Computed values

Task: estimate the r2SCAN result for a (110)-oriented IrCoGe2 surface (No. 123) (8.2 Å thick film).
Answer: density of states within about 0.2 eV of the Fermi level 0.398 states/eV per atom, spin polarisation near the Fermi level -12.40 % and largest spin moment on one atom 1.228 μB

Q: What does PBEsol give for NaO3 (P21)?
A: The density of states within about 0.2 eV of the Fermi level is 1.157 states/eV per atom, the shear modulus (Hill average) is 5.05 GPa, the Young's modulus (Hill average) is 14.05 GPa, the Poisson's ratio (Hill average) is 0.391, the longitudinal speed of sound in a polycrystal is 3.588 km/s and the transverse speed of sound in a polycrystal is 1.517 km/s.

Q: What does r2SCAN+SOC give for Sc4Au3In (No. 166) (at 3 GPa)?
A: The density of states within about 0.2 eV of the Fermi level is 0.646 states/eV per atom.

Q: What does HSE06 give for a (100)-oriented Pt7Ga2Sn surface (No. 139) (4.0 Å thick film) (remark: doubtful)?
A: The density of states within about 0.2 eV of the Fermi level is 0.274 states/eV per atom.